First-principles data

Q: What does PBEsol give for tetragonal intermetallic AgCuBi (space group I4/mmm)?
A: The conventional cell volume (Z = 4) is 233.7 Å³.

Q: What does r2SCAN give for orthorhombic gadolinium palladium silicide (GdPd2Si) (space group Pnma)?
A: The unit-cell volume is 285.0 Å³, the number of formula units Z is 4 and the volume per atom is 17.81 Å³.

Q: What does r2SCAN give for monoclinic lithium lead bromide (Li2PbBr4) (space group C2/m)?
A: The unit cell volume (14 atoms) is 427.0 Å³.

Task: estimate the r2SCAN result for CaLuAlO4 (space group C2/m).
Answer: unit-cell volume 307.2 Å³ and number of atoms in the cell 28

Q: What does PBEsol give for trigonal tantalum titanium carbide (TaTiC) (space group P3m1)?
A: The volume of the conventional unit cell (Z = 1) is 39.40 Å³ and the volume per atom is 13.13 Å³.

Task: estimate the r2SCAN+D3(BJ) result for wurtzite cadmium sulfide (space group P6_3mc).
Answer: unit cell volume 100.4 Å³ and number of formula units Z 2

Q: What does PBEsol give for AgCuZn2 (space group R-3m)?
A: The unit cell volume (hexagonal axes) is 167.9 Å³, the number of atoms in the cell is 12 and the volume per atom is 13.99 Å³.

Q: What does HSEsol give for LaCu(CN2)S (space group Cmcm)?
A: The unit cell volume (24 atoms) is 453.6 Å³ and the volume per atom is 18.90 Å³.

Task: estimate the SevenNet-l3i5 (machine-learned potential) result for Rb2ZnCuCl6 (space group P-3m1).
Answer: unit cell volume 264.3 Å³, number of atoms in the cell 10 and volume per atom 26.43 Å³

Task: estimate the LDA result for cubic intermetallic MoRu (space group Pm-3m) (remark: doubtful).
Answer: cell volume V 28.68 Å³ and number of atoms in the cell 2

Task: estimate the PET-OMat-S (machine-learned potential) result for clinocervantite (antimony tetroxide).
Answer: cell volume V 322.7 Å³ and number of atoms in the cell 24

Task: estimate the PBEsol result for orthorhombic intermetallic Y2Co2Al (space group Immm).
Answer: unit cell volume (Z = 2) 178.1 Å³

Task: estimate the r2SCAN result for rhombohedral magnesium aluminum selenide (Mg3Al2Se6) (space group R3).
Answer: unit cell volume (hexagonal axes, 33 atoms) 874.8 Å³

Task: estimate the HSE06 result for rhombohedral Na3Li(SO4)2·6H2O (space group R3c).
Answer: volume of the unit cell (hexagonal axes) 1880 Å³ and number of formula units Z 6

Task: estimate the r2SCAN result for MnFe3Al4 (space group I4/mmm).
Answer: unit cell volume 205.3 Å³ and number of formula units Z 2

Task: estimate the PBEsol result for Y2Pd5Si2 (space group P4/mmm).
Answer: cell volume V (9 atoms) 149.9 Å³ and volume per atom 16.66 Å³

Task: estimate the r2SCAN+rVV10 result for monoclinic HgCdAsBr (space group P2/m).
Answer: unit cell volume (8 atoms) 234.6 Å³

Q: What does r2SCAN give for trigonal ordered Mg0.5Hg0.5Se (space group P3m1)?
A: The cell volume is 223.5 Å³ and the number of atoms in the cell is 8.

Task: estimate the r2SCAN result for orthorhombic rubidium calcium gold sulfide (RbCaAuS2) (space group Cmme).
Answer: conventional cell volume (Z = 4) 595.9 Å³

Task: estimate the r2SCAN result for DyIr3B2 (space group P6/mmm).
Answer: volume of the unit cell (Z = 1) 79.92 Å³ and volume per atom 13.32 Å³

Task: estimate the r2SCAN+rVV10 result for monoclinic scandium vanadium tungsten oxide (ScVWO7) (space group P2_1/c).
Answer: unit cell volume (Z = 8) 1004 Å³ and volume per atom 12.55 Å³

Task: estimate the PBEsol result for Bi2Pd (space group I4/mmm).
Answer: volume of the unit cell 144.5 Å³ and number of atoms in the cell 6

Task: estimate the HSEsol result for hexagonal ThNH (space group P6_3/mmc).
Answer: cell volume V (Z = 2) 72.60 Å³

Q: What does MACE-MPA-0 (machine-learned potential) give for hexagonal Zr3PtNiAgAl3 (space group P-6)?
A: The unit cell volume is 158.6 Å³ and the number of atoms in the cell is 9.

Q: What does PBEsol give for hcp cadmium (remark: doubtful: the k-mesh, or the interpolation on it, may be too coarse)?
A: The unit cell volume (2 atoms) is 41.55 Å³ and the volume per atom is 20.78 Å³.

Task: estimate the MACE-MPA-0 (machine-learned potential) result for monoclinic barium silver chromium telluride (BaAgCrTe3) (space group P2_1/m).
Answer: unit cell volume (Z = 2) 360.4 Å³

Q: What does r2SCAN+rVV10 give for monoclinic Cd2Be3Se4S (space group P2_1)?
A: The unit cell volume (Z = 2) is 404.6 Å³.

Task: estimate the r2SCAN result for rhombohedral potassium tantalum oxide (K2Ta4O11) (space group R-3c).
Answer: cell volume V (hexagonal axes) 1264 Å³, number of atoms in the cell 102 and volume per atom 12.39 Å³

Task: estimate the r2SCAN+rVV10 result for monoclinic potassium dichloroiodate (space group P2_1/c).
Answer: conventional cell volume (32 atoms) 1027 Å³

Task: estimate the PET-OMat-S (machine-learned potential) result for tetragonal intermetallic FeNi9Cu2 (space group P4/mmm).
Answer: unit cell volume (12 atoms) 131.7 Å³ and volume per atom 10.97 Å³

Q: What does PBE give for rhombohedral intermetallic Ta4OsFe2Ir (space group R-3m)?
A: The volume of the conventional unit cell (hexagonal axes, 24 atoms) is 374.4 Å³.

Q: What does PET-OMat-S (machine-learned potential) give for tetragonal Ba4CuAgAu2O8 (space group I4/mmm)?
A: The cell volume V is 592.2 Å³ and the number of atoms in the cell is 32.